At the r²SCAN+rVV10 level, Ba8Ag3Au (R-3m) shows a strain ε of the layer when freed from the bulk of 1.2 %, a basal spacing of the crystal of 7.49 Å and a closest interlayer contact distance of 4.69 Å.